| crystal | space group | system | method | remark | result | measured |
|---|---|---|---|---|---|---|
| Y3Mg4Cu2 | C2/m | - | DFT (r2SCAN) | - | volume 23.8 Å³ per atom | - |
| SiP | R-3m | -1% biaxial strain in the (0001) plane | r2SCAN+D3(BJ) | - | strain normal to the (0001) plane 0.475 % | - |
| ErAgTe2 | P-421m | - | r2SCAN+rVV10 | - | shear modulus 25 GPa; Young's modulus 63 GPa | - |
| Ba2HfS4 (001) on an YTaO4 (11-1) substrate | - | - | r2SCAN+rVV10 | - | work of separation 0.61 J/m²; shortest distance across 2.63 Å; interface dipole -1.27 eV | - |
| Rb2K2SeS | Pmn21 | - | CAM-B3LYP | - | calculated band gap 5.70 eV | - |
| Cs4PoO5 | I4 | - | DFT (r2SCAN) | - | mean Bader charge (Cs) 0.84 e; mean Bader charge (Po) 2.75 e; mean Bader charge (O) -1.22 e | - |
| Er3Al5O12 | Ia-3d | - | DFT (r2SCAN) | - | mean electron effective mass 1.00 electron masses | - |
| BaMgMo6S8 | P1 | - | r2SCAN+rVV10 | - | density 5.35 g/cm³; cohesive energy 5.13 eV/atom | - |
| KIO3 | R3 | - | r2SCAN shifted to the HSE06 gap | - | refractive index at long wavelengths 1.86; electronic permittivity 3.47; refractive index at 589 nm 1.91; birefringence at long wavelengths 0.169; birefringence at 589 nm 0.193; Abbe number 23 | KIO3 (P1): refractive index = 1.8317 (at 589 nm, middle principal value) |
| In2Sn2Bi3 | Cmmm | - | r2SCAN+rVV10 | - | states at the Fermi level 0.59 per eV per atom | - |
| CaPd14Bi | P4/mmm | - | DFT (r2SCAN) | - | interband ε2 (0.5 eV) 115; interband ε2 (0.75 eV) 68; interband ε2 (1 eV) 49; interband ε2 (1.25 eV) 37; interband ε2 (1.5 eV) 28; interband ε2 (2 eV) 18 | - |
| BaCaCuTe3 | Cmcm | - | r2SCAN+rVV10 | - | quadrupole coupling size (Ca) 0.357 MHz; highest NQR line (Ca) 0.075 MHz; field gradient Vzz (Cu) 0.84 ×10²¹ V/m²; field gradient's asymmetry (Cu) 0.10; quadrupole coupling size (Cu) 4.44 MHz; highest NQR line (Cu) 2.22 MHz | - |
| YNiPdIn | F-43m | - | DFT (r2SCAN) | - | wavelength (dip in reflectance) 400 nm; reflectance (dip in reflectance) 20 % | - |
| K3Pd3P2 | R-3m | - | DFT (r2SCAN) | - | calculated band gap 0.00 eV | - |
| SrF2 (111)/t-ZrO2 (101) heterojunction | - | - | r2SCAN+rVV10 with HSE06 band edges | - | valence offset (film less substrate) -2.36 eV; conduction offset (film less substrate) 1.02 eV | - |
| NaAg3ZrSe2S2 | Cmm2 | - | AM05 | - | median energy of the optical transitions 4.760 eV | - |
| Ba2Fe2O5 | C2/c | - | r2SCAN+U | - | elastic constant (C46) -12.0 GPa | - |
| layered LiMoO2 | R-3m | at 6 GPa | DFT (r2SCAN) | without LO-TO splitting | highest zone-center phonon frequency 681 cm⁻¹ | - |
| Sr6Bi3As | P21/c | - | r2SCAN shifted to the HSE06 gap + spin-orbit coupling | - | refractive index at long wavelengths 3.12; electronic permittivity 9.70; refractive index at 589 nm 3.41; birefringence at long wavelengths 0.096; birefringence at 589 nm 0.351; onset of direct absorption at 1 per μm 0.57 eV | - |
| TiSi2N4 | P21/m | - | DFT (r2SCAN) | - | density 3.30 g/cm³; energy above competing phases 123 meV/atom; cohesive energy 6.04 eV/atom | - |
| 4H-SnS2 | P63mc | gallium-for-tin substitution | r2SCAN+rVV10 with HSE06 band edges | - | emission width at 300 K (electron capture at charge 0) 0.42 eV | - |
| K3CeP2 | Ibam | - | r2SCAN+rVV10 | - | mean Bader charge (K) 0.75 e; mean Bader charge (Ce) 1.49 e; mean Bader charge (P) -1.87 e | - |
| amorphous SiAlON (28.8 at.% Si, 8.1 at.% Al, 49.9 at.% O and 13.3 at.% N) | - | - | r2SCAN+rVV10 | a learned potential made the glass; this method failed its lab check; its conductivities tend to be low | Allen-Feldman thermal conductivity at 300 K 1.02 W/(m K); thermal diffusivity at 300 K 0.533 mm²/s | - |
| MgZn13 | Fm-3c | - | DFT (r2SCAN) | - | volume 15.5 Å³ per atom | - |
| SrLa2Co | R-3m | - | DFT (r2SCAN) | - | net magnetic moment 0.07 μB per atom | - |
| Ca4RhPt | C2/c | - | DFT (r2SCAN) | - | volume 26.9 Å³ per atom | - |
| Co2As2O5 | P-1 | - | r2SCAN+U | the magnetic order is undecided | net magnetic moment 0.33 μB per atom | - |
| NdPdTl | P-62m | - | DFT (r2SCAN) | - | states at Fermi level with spin-orbit coupling 0.70 per eV per atom | - |
| F-43m CdS(110) on I-42d CuGaTe2(110) | - | - | r2SCAN+rVV10 with HSE06 band edges | - | valence offset (film less substrate) -1.59 eV | - |
| SrIn2NpF8 | Pmmm | - | hybrid DFT (HSE06) | - | calculated band gap 2.03 eV | - |
| InAl2P2N | Imm2 | - | SCAN+rVV10 | doubtful | hole mass (harmonic mean over directions) 0.326 m_e | - |
| AlSnO3 | P-31m | - | DFT-LDA | - | hole mass (harmonic mean over directions) 0.548 m_e | - |